r2SCAN+rVV10 gives Sm3Au3Bi4 [#220] a constant-volume heat capacity (Cv, 50 K) of 150 J/(mol K), a constant-volume heat capacity (Cv, 100 K) of 216 J/(mol K), a constant-volume heat capacity (Cv, 200 K) of 240 J/(mol K), a constant-volume heat capacity (Cv, 298 K) of 245 J/(mol K), a constant-volume heat capacity (Cv, 600 K) of 248 J/(mol K) and a constant-volume heat capacity (Cv, 1000 K) of 249 J/(mol K).
r²SCAN predicts that BaAs2O6 [#162] has a constant-volume heat capacity (Cv, 50 K) of 26.1 J/(mol K), a constant-volume heat capacity (Cv, 100 K) of 60.3 J/(mol K), a constant-volume heat capacity (Cv, 200 K) of 119.7 J/(mol K), a constant-volume heat capacity (Cv, 298 K) of 158.4 J/(mol K), a constant-volume heat capacity (Cv, 600 K) of 203.4 J/(mol K) and a constant-volume heat capacity (Cv, 1000 K) of 216.0 J/(mol K).
r²SCAN predicts that L12 scandium trialuminide (ScAl3) has a constant-volume heat capacity (Cv, 50 K) of 7.6 J/(mol K), a constant-volume heat capacity (Cv, 100 K) of 39.6 J/(mol K), a constant-volume heat capacity (Cv, 200 K) of 76.4 J/(mol K), a constant-volume heat capacity (Cv, 298 K) of 88.0 J/(mol K), a constant-volume heat capacity (Cv, 600 K) of 96.8 J/(mol K) and a constant-volume heat capacity (Cv, 1000 K) of 98.8 J/(mol K).
r2SCAN+U gives LaMnF5 [#15] a constant-volume heat capacity (Cv, 50 K) of 45.5 J/(mol K), a constant-volume heat capacity (Cv, 100 K) of 93.1 J/(mol K), a constant-volume heat capacity (Cv, 200 K) of 139.3 J/(mol K), a constant-volume heat capacity (Cv, 298 K) of 156.1 J/(mol K), a constant-volume heat capacity (Cv, 600 K) of 169.4 J/(mol K) and a constant-volume heat capacity (Cv, 1000 K) of 172.9 J/(mol K).
r²SCAN gives alpha-potassium octahydrotriborate (KB3H8) a constant-volume heat capacity (Cv, 50 K) of 34 J/(mol K), a constant-volume heat capacity (Cv, 100 K) of 62 J/(mol K), a constant-volume heat capacity (Cv, 200 K) of 91 J/(mol K), a constant-volume heat capacity (Cv, 298 K) of 119 J/(mol K), a constant-volume heat capacity (Cv, 600 K) of 187 J/(mol K) and a constant-volume heat capacity (Cv, 1000 K) of 236 J/(mol K).
r2SCAN+rVV10 predicts that Zr2Br3Cl3 [#189] has a constant-volume heat capacity (Cv, 50 K) of 76.8 J/(mol K), a constant-volume heat capacity (Cv, 100 K) of 134.4 J/(mol K), a constant-volume heat capacity (Cv, 200 K) of 176.8 J/(mol K), a constant-volume heat capacity (Cv, 298 K) of 188.0 J/(mol K), a constant-volume heat capacity (Cv, 600 K) of 196.8 J/(mol K) and a constant-volume heat capacity (Cv, 1000 K) of 198.4 J/(mol K).
r²SCAN gives CuSc2B4O10 [P21/c] a constant-volume heat capacity (Cv, 50 K) of 15 J/(mol K), a constant-volume heat capacity (Cv, 100 K) of 66 J/(mol K), a constant-volume heat capacity (Cv, 200 K) of 167 J/(mol K), a constant-volume heat capacity (Cv, 298 K) of 243 J/(mol K), a constant-volume heat capacity (Cv, 600 K) of 354 J/(mol K) and a constant-volume heat capacity (Cv, 1000 K) of 396 J/(mol K).
r2SCAN+U gives CuCoAlO4 [#91] a constant-volume heat capacity (Cv, 50 K) of 8.4 J/(mol K), a constant-volume heat capacity (Cv, 100 K) of 36.4 J/(mol K), a constant-volume heat capacity (Cv, 200 K) of 93.1 J/(mol K), a constant-volume heat capacity (Cv, 298 K) of 126.7 J/(mol K), a constant-volume heat capacity (Cv, 600 K) of 159.6 J/(mol K) and a constant-volume heat capacity (Cv, 1000 K) of 169.4 J/(mol K).
r²SCAN predicts that Na2PtS2 [#36] has a constant-volume heat capacity (Cv, 50 K) of 33.5 J/(mol K), a constant-volume heat capacity (Cv, 100 K) of 73.5 J/(mol K), a constant-volume heat capacity (Cv, 200 K) of 105.5 J/(mol K), a constant-volume heat capacity (Cv, 298 K) of 115.0 J/(mol K), a constant-volume heat capacity (Cv, 600 K) of 122.0 J/(mol K) and a constant-volume heat capacity (Cv, 1000 K) of 124.0 J/(mol K).
r²SCAN gives CsTlPb [#8] a constant-volume heat capacity (Cv, 50 K) of 61.2 J/(mol K), a constant-volume heat capacity (Cv, 100 K) of 70.8 J/(mol K), a constant-volume heat capacity (Cv, 200 K) of 73.8 J/(mol K), a constant-volume heat capacity (Cv, 298 K) of 74.4 J/(mol K), a constant-volume heat capacity (Cv, 600 K) of 74.7 J/(mol K) and a constant-volume heat capacity (Cv, 1000 K) of 74.7 J/(mol K).
r2SCAN+rVV10 gives Pb2HgO2Cl2 [#12] a constant-volume heat capacity (Cv, 50 K) of 74.9 J/(mol K), a constant-volume heat capacity (Cv, 100 K) of 115.5 J/(mol K), a constant-volume heat capacity (Cv, 200 K) of 147.0 J/(mol K), a constant-volume heat capacity (Cv, 298 K) of 159.6 J/(mol K), a constant-volume heat capacity (Cv, 600 K) of 170.1 J/(mol K) and a constant-volume heat capacity (Cv, 1000 K) of 172.9 J/(mol K).
r²SCAN gives TiFeAs [#189] a constant-volume heat capacity (Cv, 50 K) of 12.0 J/(mol K), a constant-volume heat capacity (Cv, 100 K) of 37.8 J/(mol K), a constant-volume heat capacity (Cv, 200 K) of 61.2 J/(mol K), a constant-volume heat capacity (Cv, 298 K) of 68.1 J/(mol K), a constant-volume heat capacity (Cv, 600 K) of 73.2 J/(mol K) and a constant-volume heat capacity (Cv, 1000 K) of 74.1 J/(mol K).
r²SCAN predicts that Ba2Bi2Si4O13 [#15] has a constant-volume heat capacity (Cv, 50 K) of 86 J/(mol K), a constant-volume heat capacity (Cv, 100 K) of 178 J/(mol K), a constant-volume heat capacity (Cv, 200 K) of 298 J/(mol K), a constant-volume heat capacity (Cv, 298 K) of 370 J/(mol K), a constant-volume heat capacity (Cv, 600 K) of 466 J/(mol K) and a constant-volume heat capacity (Cv, 1000 K) of 500 J/(mol K).
r²SCAN predicts that tantalum pentoxide (Ta2O5) [#8] has a constant-volume heat capacity (Cv, 50 K) of 20.3 J/(mol K), a constant-volume heat capacity (Cv, 100 K) of 51.8 J/(mol K), a constant-volume heat capacity (Cv, 200 K) of 99.4 J/(mol K), a constant-volume heat capacity (Cv, 298 K) of 127.4 J/(mol K), a constant-volume heat capacity (Cv, 600 K) of 158.9 J/(mol K) and a constant-volume heat capacity (Cv, 1000 K) of 168.7 J/(mol K). In experiments on Ta2O5 (phase not stated), the heat capacity is 135.1 J/(mol K) (298 K).
r2SCAN+U gives InMoO4 [#15] a constant-volume heat capacity (Cv, 50 K) of 16.8 J/(mol K), a constant-volume heat capacity (Cv, 100 K) of 46.8 J/(mol K), a constant-volume heat capacity (Cv, 200 K) of 90.0 J/(mol K), a constant-volume heat capacity (Cv, 298 K) of 113.4 J/(mol K), a constant-volume heat capacity (Cv, 600 K) of 138.0 J/(mol K) and a constant-volume heat capacity (Cv, 1000 K) of 145.2 J/(mol K).
r²SCAN gives BaMg2F6 [#123] a constant-volume heat capacity (Cv, 50 K) of 32.4 J/(mol K), a constant-volume heat capacity (Cv, 100 K) of 91.8 J/(mol K), a constant-volume heat capacity (Cv, 200 K) of 162.9 J/(mol K), a constant-volume heat capacity (Cv, 298 K) of 191.7 J/(mol K), a constant-volume heat capacity (Cv, 600 K) of 215.1 J/(mol K) and a constant-volume heat capacity (Cv, 1000 K) of 221.4 J/(mol K).